Computed values

Q: What does r2SCAN meta-GGA give for Ag2Y3Zr (P4/mmm)?
A: The shortest Y–Ag bond length is 3.13 Å and the shortest Y–Zr bond length is 3.38 Å.